When the random-alloy phase of Si(S1−xSex)2 (x = 0.25) (Ibam) is calculated with r2SCAN+rVV10, the energy of mixing is 3.2 meV/atom, the interaction parameter Ω is 0.025 eV per shared site, the crystal density is 2.52 g cm⁻³ and the relative excess volume V^E/V_Vegard is 0.6 %.
When the random-alloy phase of (BixFe1−x)2S3 (x = 0.75) (P1) is calculated with r2SCAN+rVV10 (remark: The cell didn't keep the structure that is given, since its atoms moved up to 1.1 Å from their sites, so its values are those of a distorted form), the energy of mixing is 61.6 meV/atom, the interaction parameter Ω is 0.821 eV per shared site, the crystal density is 5.67 g cm⁻³ and the relative excess volume V^E/V_Vegard is 7.4 %.
We ran r2SCAN on the random-alloy phase of TixHf1−xSi2 (x = 0.25) (Cmcm) and found that its energy of mixing is 12.5 meV/atom, its interaction parameter Ω is 0.199 eV per shared site, its crystal density is 7.11 g cm⁻³ and its relative excess volume V^E/V_Vegard is 0.4 %.
When a random alloy of Hf0.5Mg0.5B2 (P6/mmm) is calculated with r2SCAN, the energy of mixing is 45.4 meV/atom, the interaction parameter Ω is 0.545 eV per shared site, the crystal density is 6.97 g cm⁻³ and the relative excess volume V^E/V_Vegard is 0.6 %.